formula, symmetry, method, result
orthorhombic SmTa3O9, No. 26, r2SCAN, hole self-trapping energy 1.00 eV; depth of the self-trapped hole's level 2.24 eV
α-LiNbWO6, -, r2SCAN, hole self-trapping energy 0.36 eV; depth of the self-trapped hole's level 1.33 eV
monoclinic ZrSnO4, No. 13, r2SCAN, hole self-trapping energy 0.73 eV; depth of the self-trapped hole's level 1.95 eV; depth of the level of a hole self-trapped on O 1.95 eV
tetragonal LiTiWSbO8, No. 113, r2SCAN, hole self-trapping energy 0.28 eV; depth of the self-trapped hole's level 1.30 eV
NaAg2Al3F12, Cmcm, r2SCAN, hole self-trapping energy 1.51 eV; depth of the self-trapped hole's level 3.29 eV